First-principles data

Sn2SeS (space group Pmc21) (temperature: 300) was studied in derived from AMSET without the carriers' screening of phonons (r²SCAN's bands fitted to HSE06's, with spin-orbit coupling), and from the phonons' Boltzmann equation (r²SCAN+rVV10), where its peak n-type ZT at 900 K with the lattice thermal conductivity scaled from 300 K equals 1.27.